| Formula | Space group | Theory | Conventional cell volume (hexagonal axes) [Å³] | Number of atoms in the cell |
|---|---|---|---|---|
| Na3Li(SO4)2·6H2O | R3c | MS2 | 1847 | 192 |